Au$_2$Sr$_3$BaO (space group Immm, no. 71) by MACE-MPA-0 (machine-learned potential) → unit-cell volume 438.9 Å³, number of formula units Z 2